DFT results

r2SCAN+rVV10 run on In4Se [I4/m, #87] finished: electric field gradient (EFG) Vzz at indium nuclei = -3.97 ×10²¹ V/m², quadrupole asymmetry parameter for indium = 0.49, size of the In NMR quadrupolar coupling CQ = 74.2 MHz, position of the highest-frequency peak in the indium NQR spectrum = 12.1 MHz, electric field gradient (EFG) Vzz at selenium nuclei = -0.56 ×10²¹ V/m², quadrupole asymmetry parameter for selenium = 0.00
r²SCAN run on CdSnTeO6 [P321, #150] finished: electric field gradient (EFG) Vzz at cadmium nuclei = -2.40 ×10²¹ V/m², quadrupole asymmetry parameter for cadmium = 0.24, electric field gradient (EFG) Vzz at tin nuclei = -2.50 ×10²¹ V/m², quadrupole asymmetry parameter for tin = 0.39
r²SCAN run on Y3Pt4Si2 [C2/m, #12] finished: electric field gradient (EFG) Vzz at silicon nuclei = 4.42 ×10²¹ V/m², quadrupole asymmetry parameter for silicon = 0.38
r²SCAN run on MgGe2Se3 [Immm] finished: electric field gradient (EFG) Vzz at magnesium nuclei = 0.37 ×10²¹ V/m², quadrupole asymmetry parameter for magnesium = 0.23, size of the Mg NMR quadrupolar coupling CQ = 1.76 MHz, position of the highest-frequency peak in the magnesium NQR spectrum = 0.522 MHz, electric field gradient (EFG) Vzz at germanium nuclei = -2.57 ×10²¹ V/m², quadrupole asymmetry parameter for germanium = 0.15
r²SCAN run on Ti2Fe4GaAl [P4/mmm] finished: electric field gradient (EFG) Vzz at aluminum nuclei = 0.35 ×10²¹ V/m², quadrupole asymmetry parameter for aluminum = 0.99, size of the Al NMR quadrupolar coupling CQ = 1.25 MHz, position of the highest-frequency peak in the aluminum NQR spectrum = 0.332 MHz
r2SCAN+rVV10 run on Cu2ZnSnTe3Se [Cm, #8] finished: electric field gradient (EFG) Vzz at copper nuclei = -1.05 ×10²¹ V/m², quadrupole asymmetry parameter for copper = 0.27, size of the Cu NMR quadrupolar coupling CQ = 5.58 MHz, position of the highest-frequency peak in the copper NQR spectrum = 2.82 MHz, electric field gradient (EFG) Vzz at zinc nuclei = -0.68 ×10²¹ V/m², quadrupole asymmetry parameter for zinc = 0.27
r²SCAN run on LiTl2SbO6 [R3, #146] finished: electric field gradient (EFG) Vzz at lithium nuclei = 0.044 ×10²¹ V/m², quadrupole asymmetry parameter for lithium = 0.00, size of the Li NMR quadrupolar coupling CQ = 0.043 MHz, position of the highest-frequency peak in the lithium NQR spectrum = 0.021 MHz, electric field gradient (EFG) Vzz at antimony nuclei = 1.01 ×10²¹ V/m², quadrupole asymmetry parameter for antimony = 0.00
r²SCAN run on Ti4CSe5 [C2/m, #12] finished: electric field gradient (EFG) Vzz at carbon nuclei = -1.16 ×10²¹ V/m², quadrupole asymmetry parameter for carbon = 0.01
r2SCAN+rVV10 run on CsBa2At5 [Immm, #71] finished: electric field gradient (EFG) Vzz at cesium nuclei = -2.62 ×10²¹ V/m², quadrupole asymmetry parameter for cesium = 0.45, size of the Cs NMR quadrupolar coupling CQ = 0.217 MHz, position of the highest-frequency peak in the cesium NQR spectrum = 0.046 MHz, electric field gradient (EFG) Vzz at barium nuclei = -4.16 ×10²¹ V/m², quadrupole asymmetry parameter for barium = 0.83
r²SCAN run on La2Pd4AuAs3 [P-4m2, #115] finished: electric field gradient (EFG) Vzz at lanthanum nuclei = -0.39 ×10²¹ V/m², size of the La NMR quadrupolar coupling CQ = 1.94 MHz, position of the highest-frequency peak in the lanthanum NQR spectrum = 0.407 MHz
r²SCAN run on TiNbFe2 [P4/mmm, #123] finished: electric field gradient (EFG) Vzz at titanium nuclei = 0.36 ×10²¹ V/m², quadrupole asymmetry parameter for titanium = 0.00, size of the Ti NMR quadrupolar coupling CQ = 2.18 MHz, position of the highest-frequency peak in the titanium NQR spectrum = 0.467 MHz, electric field gradient (EFG) Vzz at niobium nuclei = -0.59 ×10²¹ V/m², quadrupole asymmetry parameter for niobium = 0.00
r²SCAN run on SrCaCuGe3 [Fmmm, #69] finished: electric field gradient (EFG) Vzz at strontium nuclei = -0.60 ×10²¹ V/m², quadrupole asymmetry parameter for strontium = 0.69, size of the Sr NMR quadrupolar coupling CQ = 4.41 MHz, position of the highest-frequency peak in the strontium NQR spectrum = 0.706 MHz, electric field gradient (EFG) Vzz at calcium nuclei = -0.05 ×10²¹ V/m², quadrupole asymmetry parameter for calcium = 0.87
r2SCAN+rVV10 run on RbTl4Br2Cl3 [Immm] finished: electric field gradient (EFG) Vzz at rubidium nuclei = -0.162 ×10²¹ V/m², quadrupole asymmetry parameter for rubidium = 0.53, size of the Rb NMR quadrupolar coupling CQ = 0.522 MHz, position of the highest-frequency peak in the rubidium NQR spectrum = 0.273 MHz, electric field gradient (EFG) Vzz at bromine nuclei = 0.62 ×10²¹ V/m², quadrupole asymmetry parameter for bromine = 0.75
r²SCAN run on LaZrO2N [Pnma] finished: electric field gradient (EFG) Vzz at lanthanum nuclei = -11.9 ×10²¹ V/m², quadrupole asymmetry parameter for lanthanum = 1, size of the La NMR quadrupolar coupling CQ = 59.5 MHz, position of the highest-frequency peak in the lanthanum NQR spectrum = 11.4 MHz, electric field gradient (EFG) Vzz at zirconium nuclei = -8.71 ×10²¹ V/m², quadrupole asymmetry parameter for zirconium = 0.16
r2SCAN+U run on Er2CuGe4O12 [P-1, #2] finished: electric field gradient (EFG) Vzz at copper nuclei = -15.2 ×10²¹ V/m², quadrupole asymmetry parameter for copper = 0.01, size of the Cu NMR quadrupolar coupling CQ = 81.1 MHz, position of the highest-frequency peak in the copper NQR spectrum = 40.6 MHz
r2SCAN+rVV10 run on SBr4 (sulfur tetrabromide) [Ama2, #40] finished: electric field gradient (EFG) Vzz at sulfur nuclei = -15.3 ×10²¹ V/m², quadrupole asymmetry parameter for sulfur = 0.06, size of the S NMR quadrupolar coupling CQ = 25.7 MHz, position of the highest-frequency peak in the sulfur NQR spectrum = 12.9 MHz
r2SCAN+U run on CoAs2O6 [P-31m] finished: electric field gradient (EFG) Vzz at cobalt nuclei = 9.18 ×10²¹ V/m², quadrupole asymmetry parameter for cobalt = 0.00, size of the Co NMR quadrupolar coupling CQ = 93.2 MHz, position of the highest-frequency peak in the cobalt NQR spectrum = 20.0 MHz, electric field gradient (EFG) Vzz at arsenic nuclei = 2.07 ×10²¹ V/m², quadrupole asymmetry parameter for arsenic = 0.00
r²SCAN run on Sr2Rh2Cu15 [R-3m, #166] finished: electric field gradient (EFG) Vzz at strontium nuclei = -0.28 ×10²¹ V/m², quadrupole asymmetry parameter for strontium = 0.00, size of the Sr NMR quadrupolar coupling CQ = 2.06 MHz, position of the highest-frequency peak in the strontium NQR spectrum = 0.343 MHz, electric field gradient (EFG) Vzz at rhodium nuclei = 3.15 ×10²¹ V/m², quadrupole asymmetry parameter for rhodium = 0.00
r²SCAN run on W2Ga3Al4 [C2/m, #12] finished: electric field gradient (EFG) Vzz at tungsten nuclei = -28.3 ×10²¹ V/m², quadrupole asymmetry parameter for tungsten = 0.43
r2SCAN+U run on KFeAlF6 [C2/c, #15] finished: electric field gradient (EFG) Vzz at aluminum nuclei = 0.27 ×10²¹ V/m², quadrupole asymmetry parameter for aluminum = 0.22, size of the Al NMR quadrupolar coupling CQ = 0.966 MHz, position of the highest-frequency peak in the aluminum NQR spectrum = 0.287 MHz
r²SCAN run on Pt4CuZn5 [P4/mmm, #123] finished: electric field gradient (EFG) Vzz at copper nuclei = 1.07 ×10²¹ V/m², quadrupole asymmetry parameter for copper = 0.00, size of the Cu NMR quadrupolar coupling CQ = 5.70 MHz, position of the highest-frequency peak in the copper NQR spectrum = 2.85 MHz
r²SCAN run on Sr2IrInC [P4/mmm, #123] finished: electric field gradient (EFG) Vzz at strontium nuclei = -10.7 ×10²¹ V/m², quadrupole asymmetry parameter for strontium = 0.40, size of the Sr NMR quadrupolar coupling CQ = 78.9 MHz, position of the highest-frequency peak in the strontium NQR spectrum = 13.0 MHz, electric field gradient (EFG) Vzz at indium nuclei = -9.91 ×10²¹ V/m², quadrupole asymmetry parameter for indium = 0.00
r2SCAN+U run on RbV(HPO3)2 [Cmc21] finished: electric field gradient (EFG) Vzz at rubidium nuclei = -0.89 ×10²¹ V/m², quadrupole asymmetry parameter for rubidium = 0.65, size of the Rb NMR quadrupolar coupling CQ = 2.88 MHz, position of the highest-frequency peak in the rubidium NQR spectrum = 1.54 MHz, electric field gradient (EFG) Vzz at vanadium nuclei = 7.06 ×10²¹ V/m², quadrupole asymmetry parameter for vanadium = 0.89
r2SCAN+rVV10 run on C12H8F2N2 [P2_1/c, #14] finished: electric field gradient (EFG) Vzz at nitrogen nuclei = -11.0 ×10²¹ V/m², quadrupole asymmetry parameter for nitrogen = 0.27, size of the N NMR quadrupolar coupling CQ = 5.42 MHz, position of the highest-frequency peak in the nitrogen NQR spectrum = 4.43 MHz, electric field gradient (EFG) Vzz at fluorine nuclei = 27.4 ×10²¹ V/m², quadrupole asymmetry parameter for fluorine = 0.21
r²SCAN run on Co2VSe4 [C2/m, #12] finished: electric field gradient (EFG) Vzz at cobalt nuclei = 1.89 ×10²¹ V/m², quadrupole asymmetry parameter for cobalt = 0.59, size of the Co NMR quadrupolar coupling CQ = 19.2 MHz, position of the highest-frequency peak in the cobalt NQR spectrum = 3.97 MHz, electric field gradient (EFG) Vzz at vanadium nuclei = 2.46 ×10²¹ V/m², quadrupole asymmetry parameter for vanadium = 0.47
r²SCAN run on Hf4Ga2CN [P-3m1, #164] finished: electric field gradient (EFG) Vzz at gallium nuclei = -15.8 ×10²¹ V/m², quadrupole asymmetry parameter for gallium = 0.00, size of the Ga NMR quadrupolar coupling CQ = 65.3 MHz, position of the highest-frequency peak in the gallium NQR spectrum = 32.7 MHz, electric field gradient (EFG) Vzz at carbon nuclei = 0.35 ×10²¹ V/m², quadrupole asymmetry parameter for carbon = 0.00
r²SCAN run on Cs2NaIrH6 [P-3m1, #164] finished: electric field gradient (EFG) Vzz at cesium nuclei = 11.3 ×10²¹ V/m², quadrupole asymmetry parameter for cesium = 0.00, size of the Cs NMR quadrupolar coupling CQ = 0.939 MHz, position of the highest-frequency peak in the cesium NQR spectrum = 0.201 MHz, electric field gradient (EFG) Vzz at sodium nuclei = -3.93 ×10²¹ V/m², quadrupole asymmetry parameter for sodium = 0.00
r2SCAN+rVV10 run on C17H7BrMnNO4 [P-1] finished: electric field gradient (EFG) Vzz at nitrogen nuclei = -4.51 ×10²¹ V/m², quadrupole asymmetry parameter for nitrogen = 0.09, size of the N NMR quadrupolar coupling CQ = 2.23 MHz, position of the highest-frequency peak in the nitrogen NQR spectrum = 1.72 MHz, electric field gradient (EFG) Vzz at manganese nuclei = 5.66 ×10²¹ V/m², quadrupole asymmetry parameter for manganese = 0.77
r2SCAN+U run on NiIrO4 [Cmmm, #65] finished: electric field gradient (EFG) Vzz at nickel nuclei = 0.51 ×10²¹ V/m², size of the Ni NMR quadrupolar coupling CQ = 1.99 MHz, position of the highest-frequency peak in the nickel NQR spectrum = 1.02 MHz
r²SCAN run on Zr2FeSi2 [Immm, #71] finished: electric field gradient (EFG) Vzz at zirconium nuclei = 2.06 ×10²¹ V/m², quadrupole asymmetry parameter for zirconium = 0.72, size of the Zr NMR quadrupolar coupling CQ = 8.75 MHz, position of the highest-frequency peak in the zirconium NQR spectrum = 2.43 MHz, electric field gradient (EFG) Vzz at iron nuclei = -2.38 ×10²¹ V/m², quadrupole asymmetry parameter for iron = 0.57
r²SCAN run on YAgAl4Ge2 [R-3m, #166] finished: electric field gradient (EFG) Vzz at yttrium nuclei = 0.50 ×10²¹ V/m², quadrupole asymmetry parameter for yttrium = 0.00, electric field gradient (EFG) Vzz at silver nuclei = 1.97 ×10²¹ V/m², quadrupole asymmetry parameter for silver = 0.00, electric field gradient (EFG) Vzz at germanium nuclei = -2.20 ×10²¹ V/m², quadrupole asymmetry parameter for germanium = 0.00
r²SCAN run on RaEuF5 [C2/c, #15] finished: electric field gradient (EFG) Vzz at radium nuclei = 11.2 ×10²¹ V/m², quadrupole asymmetry parameter for radium = 0.53